Computed values

| crystal | symmetry | case | method | result |
|---|---|---|---|---|
| Sc3ON | Fddd | spin-orbit: if heavy | r2SCAN | r2SCAN resistivity of a square wire of width 8 nm at room temperature, including any spin-orbit correction 47.0 μΩ cm |
| orthorhombic TiMoN2 | Pmmn | - | r2SCAN | r2SCAN resistivity of a square wire of width 8 nm at room temperature, including any spin-orbit correction 60.4 μΩ cm; τ_Drude (300 K, r2SCAN, SOC-corrected where applicable) 34.5 fs; phonon-limited resistivity at 77 K from the Ziman formula (r2SCAN, including any spin-orbit correction) 1.58 μΩ cm; plasma frequency ω_p (r²SCAN, with any spin-orbit correction) 2.30 eV; (1/ρ)(dρ/dT) of the phonon-limited resistivity at room temperature in r2SCAN with any SOC correction 0.474 % per K; ρ_max/ρ_min over directions (r2SCAN, SOC-corrected where applicable) 1.33 |